[r²SCAN] CaPt2Ga2 (space group No. 129): bulk modulus = 119 GPa